- ScFeAl5 [P4/mmm, no. 123]: DFT (r2SCAN) net magnetization 0.00 μB/atom
- Pt3ZrTi2S12 [P-31m, no. 162]: r²SCAN+rVV10 net magnetization 0.00 μB/atom